First-principles data

DFT-HSE06 run on Th₂S₅ (Pbcn, no. 60), Hᵢ finished: (1+/1−) CTL above the VBM = 1.97 eV, (1+/1−) CTL below the CBM = 0.76 eV
r2SCAN + spin-orbit coupling run on SrNi₂S₄ (P2₁/m, no. 11) (remark: The undoped crystal's own electrons and holes change the coefficient by 10 μV/K or more up to 10¹⁹ per cm³ at 600 K and up to 10²⁰ at 900 K, and the second set's often at heavier doping and lower temperature too. Those values, of which some even have their sign reversed, hang on the gap, and on giving electrons and holes the same relaxation time. r2SCAN usually makes a gap too narrow) finished: intrinsic thermopower along the most conductive direction at 600 K = -527 μV K⁻¹, intrinsic thermopower along the most conductive direction at 900 K = -380 μV K⁻¹, undoped Seebeck coefficient along the second-best conducting direction at 600 K = -323 μV K⁻¹, undoped Seebeck coefficient along the second-best conducting direction at 900 K = -381 μV K⁻¹, undoped Seebeck coefficient along the third-best conducting direction at 600 K = -500 μV K⁻¹, undoped Seebeck coefficient along the third-best conducting direction at 900 K = -258 μV K⁻¹